| crystal | space group | method | remark | result |
|---|---|---|---|---|
| CdZn6Si42P6 | P-31m, trigonal | r2SCAN+rVV10 | - | mean specific surface energy of the Wulff polyhedron 0.35 J/m2; percentage of total facet area from the dominant form in the equilibrium morphology 84 %; flatness of the crystal's equilibrium form 9.32; elongation of the Wulff shape 1; sphericity (Wulff construction) 0.46 |
| MgGa2Al | Pnma, orthorhombic | PBEsol | - | mean specific surface energy of the Wulff polyhedron 0.741 J/m2; percentage of total facet area from the dominant form in the equilibrium morphology 32 %; flatness of the crystal's equilibrium form 1.09; elongation of the Wulff shape 1.07; sphericity (Wulff construction) 0.94; formation energy of a 5-nanometer particle 0.026 eV per atom |
| Ti3Sn2O8 | Pbam, orthorhombic | r2SCAN | - | mean specific surface energy of the Wulff polyhedron 0.38 J/m2; percentage of total facet area from the dominant form in the equilibrium morphology 45 %; flatness of the crystal's equilibrium form 1.35; elongation of the Wulff shape 2; sphericity (Wulff construction) 0.84; formation energy of a 5-nanometer particle -2.606 eV per atom |
| CuTa2S4 | Pmc2_1, orthorhombic | r2SCAN | with most of the surface rearranged | mean specific surface energy of the Wulff polyhedron 0.84 J/m2; percentage of total facet area from the dominant form in the equilibrium morphology 37 %; flatness of the crystal's equilibrium form 1.77; elongation of the Wulff shape 1.13; sphericity (Wulff construction) 0.88; formation energy of a 5-nanometer particle -0.958 eV per atom |
| TaTe2 | C2/m | r2SCAN+D4 | - | mean specific surface energy of the Wulff polyhedron 0.36 J/m2; percentage of total facet area from the dominant form in the equilibrium morphology 33 %; flatness of the crystal's equilibrium form 1.91; elongation of the Wulff shape 1.17; sphericity (Wulff construction) 0.84; formation energy of a 5-nanometer particle -0.325 eV per atom |
| Zr57O23 | P321, trigonal | r2SCAN | - | mean specific surface energy of the Wulff polyhedron 1.39 J/m2; percentage of total facet area from the dominant form in the equilibrium morphology 50 %; flatness of the crystal's equilibrium form 2.15; elongation of the Wulff shape 1; formation energy of a 5-nanometer particle -1.480 eV per atom |